Simulation summary

Calculations on Ca3Cu4Zn4 (I-43m) with r²SCAN yield an elastic constant C11 of 110 GPa, an elastic constant C12 of 45.6 GPa and an elastic constant C44 of 25.0 GPa.
Calculations on CsLiN2H4S2O6 (P-1) with r²SCAN yield an elastic constant C45 of 0.6 GPa, an elastic constant C46 of 0.2 GPa and an elastic constant C56 of 0.8 GPa.
Calculations on yttrium ruthenium boride (YRu4B4) (P42/n) with r²SCAN yield an elastic constant C11 of 306 GPa, an elastic constant C12 of 215 GPa, an elastic constant C13 of 188 GPa, an elastic constant C33 of 427 GPa, an elastic constant C44 of 111 GPa and an elastic constant C66 of 100 GPa.
With r²SCAN+rVV10, we obtain for GeNTe (Cm) an elastic constant C46 of -0.1 GPa.
With r²SCAN+rVV10, we obtain for lead magnesium chloride (PbMg2Cl6) (P-31m) an elastic constant C11 of 68.8 GPa, an elastic constant C12 of 33.5 GPa, an elastic constant C13 of 30.3 GPa, an elastic constant C33 of 49.5 GPa, an elastic constant C44 of 21.0 GPa and an elastic constant C15 of 9.0 GPa.
Calculations on the La-Rh-In-Ga compound La2Rh4InGa3 (P-4m2) with r²SCAN yield an elastic constant C11 of 164 GPa, an elastic constant C12 of 92.5 GPa, an elastic constant C13 of 101 GPa, an elastic constant C33 of 174 GPa, an elastic constant C44 of 23.6 GPa and an elastic constant C66 of 35.6 GPa.
Calculations on C29H29NO8S2 (P1) with r²SCAN+rVV10 yield an elastic constant C11 of 20.7 GPa, an elastic constant C12 of 7.3 GPa, an elastic constant C13 of 8.0 GPa, an elastic constant C22 of 21.3 GPa, an elastic constant C23 of 9.6 GPa and an elastic constant C33 of 17.8 GPa.
Calculations on MnTeS2 (P2/m) with r²SCAN+rVV10 yield an elastic constant C46 of -2.1 GPa.
Calculations on gallium(II) sulfide (GaS) (R-3m) with r²SCAN+rVV10 yield an elastic constant C11 of 119 GPa, an elastic constant C12 of 33.5 GPa, an elastic constant C13 of 10.8 GPa, an elastic constant C33 of 37.3 GPa, an elastic constant C44 of 10.8 GPa and an elastic constant C14 of 0.4 GPa.
Calculations on BaZnGa2Sn (Imm2) with r²SCAN yield an elastic constant C44 of 36.8 GPa, an elastic constant C55 of 28.9 GPa and an elastic constant C66 of 36.2 GPa.
With r²SCAN, we obtain for the La-Mg-Ag compound LaMg2Ag (Cmcm) an elastic constant C11 of 71.1 GPa, an elastic constant C12 of 38.3 GPa, an elastic constant C13 of 40.0 GPa, an elastic constant C22 of 83.0 GPa, an elastic constant C23 of 29.0 GPa and an elastic constant C33 of 64.0 GPa.
With r²SCAN+rVV10, we obtain for lanthanum iridium telluride (La4IrTe3) (Cmmm) an elastic constant C66 of 22.6 GPa.
Calculations on Sn3B3O7F (Pna21) with r²SCAN yield an elastic constant C44 of 19.3 GPa, an elastic constant C55 of 12.7 GPa and an elastic constant C66 of 13.4 GPa.
With r²SCAN+rVV10, we obtain for Y4Se3S2 (C2/m) an elastic constant C46 of -12.9 GPa.
With r²SCAN+U, we obtain for MoP2O7 (P21) an elastic constant C11 of 152 GPa, an elastic constant C12 of 46.3 GPa, an elastic constant C13 of 48.8 GPa, an elastic constant C22 of 109 GPa, an elastic constant C23 of 73.6 GPa and an elastic constant C33 of 94.5 GPa.
Calculations on thiospinel MnSc2S4 with r²SCAN yield an elastic constant C11 of 104 GPa, an elastic constant C12 of 62.7 GPa and an elastic constant C44 of 37.8 GPa.
Calculations on Mn5O8 (C2/m) with r²SCAN+U yield an elastic constant C11 of 118 GPa, an elastic constant C12 of 35.1 GPa, an elastic constant C13 of 16.9 GPa, an elastic constant C22 of 338 GPa, an elastic constant C23 of 57.6 GPa and an elastic constant C33 of 197 GPa.
Calculations on the Ti-Zn-Ga compound Ti5ZnGa3 (P63/mcm) with r²SCAN yield an elastic constant C11 of 249 GPa, an elastic constant C12 of 90.3 GPa, an elastic constant C13 of 48.5 GPa, an elastic constant C33 of 245 GPa and an elastic constant C44 of 67.2 GPa.
With r²SCAN, we obtain for SrPt(PO4)2 (C2/c) an elastic constant C11 of 101 GPa, an elastic constant C12 of 71.9 GPa, an elastic constant C13 of 40.5 GPa, an elastic constant C22 of 203 GPa, an elastic constant C23 of 70.2 GPa and an elastic constant C33 of 143 GPa.
With r²SCAN, we obtain for cementite-type Cr3C an elastic constant C44 of 127 GPa, an elastic constant C55 of 195 GPa and an elastic constant C66 of 198 GPa.
Calculations on TaRu (P4/mmm) with r²SCAN yield an elastic constant C11 of 418 GPa, an elastic constant C12 of 194 GPa, an elastic constant C13 of 209 GPa, an elastic constant C33 of 377 GPa, an elastic constant C44 of 68.9 GPa and an elastic constant C66 of 68.9 GPa.
With r²SCAN, we obtain for the Zn-Ga-Bi compound ZnGa2Bi2 (P4/mbm) an elastic constant C11 of 69.8 GPa, an elastic constant C12 of 56.0 GPa, an elastic constant C13 of 42.8 GPa, an elastic constant C33 of 50.3 GPa, an elastic constant C44 of 10.0 GPa and an elastic constant C66 of 0.0 GPa.
With r²SCAN, we obtain for the Ca-La-Al compound CaLaAl4 (F-43m) an elastic constant C11 of 122 GPa, an elastic constant C12 of 36.0 GPa and an elastic constant C44 of 40.5 GPa.
With r²SCAN, we obtain for yttrium aluminum nitride (YAl3N4) (Cm) an elastic constant C46 of -4.2 GPa.
With r²SCAN, we obtain for the Mn-Pd compound MnPd2 (C2/m) an elastic constant C44 of 77.5 GPa, an elastic constant C55 of 49.4 GPa, an elastic constant C66 of 88.6 GPa, an elastic constant C15 of 24.3 GPa, an elastic constant C25 of -10.6 GPa and an elastic constant C35 of -25.9 GPa.
With r²SCAN+rVV10 and r²SCAN, we obtain for ordered Mg0.5Zn0.5Te (Cm) an elastic constant C44 of 15.4 GPa, an elastic constant C55 of 19.2 GPa, an elastic constant C66 of 14.7 GPa, an elastic constant C15 of 6.3 GPa, an elastic constant C25 of -2.6 GPa and an elastic constant C35 of -1.3 GPa.
With r²SCAN+U, we obtain for sodium cobalt oxide (Na10Co4O9) (P-1) an elastic constant C45 of 4.2 GPa, an elastic constant C46 of -2.3 GPa and an elastic constant C56 of -1.2 GPa.
With r²SCAN, we obtain for silver copper gallium oxide (AgCuGa2O4) (P-6m2) an elastic constant C11 of 260 GPa, an elastic constant C12 of 93.4 GPa, an elastic constant C13 of 91.8 GPa, an elastic constant C33 of 479 GPa and an elastic constant C44 of 18.8 GPa.
Calculations on Cu2AlSe2S (Cc) with r²SCAN yield an elastic constant C11 of 119 GPa, an elastic constant C12 of 59.5 GPa, an elastic constant C13 of 53.5 GPa, an elastic constant C22 of 122 GPa, an elastic constant C23 of 50.3 GPa and an elastic constant C33 of 126 GPa.
With r²SCAN, we obtain for scandium iron silicide (ScFe10Si2) (Immm) an elastic constant C11 of 262 GPa, an elastic constant C12 of 86.2 GPa, an elastic constant C13 of 88.6 GPa, an elastic constant C22 of 294 GPa, an elastic constant C23 of 71.8 GPa and an elastic constant C33 of 289 GPa.
Calculations on yttrium copper fluoride (YCu2F6) (C2/m) with r²SCAN yield an elastic constant C44 of 25.5 GPa, an elastic constant C55 of 23.5 GPa, an elastic constant C66 of 1.8 GPa, an elastic constant C15 of 0.6 GPa, an elastic constant C25 of 12.6 GPa and an elastic constant C35 of 4.8 GPa.
With r²SCAN, we obtain for YNb3(PO4)6 (R3) an elastic constant C15 of 1.4 GPa.